According to r2SCAN+rVV10, Sr₂As₂O₇ (strontium pyroarsenate) (C2/m, No. 12) has a unit cell volume (22 atoms) of 352.7 Å³ and a volume per atom of 16.03 Å³. At the GGA-PBEsol level, AgCu₃O₄ (Pmmm, No. 47) shows a unit cell volume (8 atoms) of 91.96 Å³ and a volume per atom of 11.50 Å³.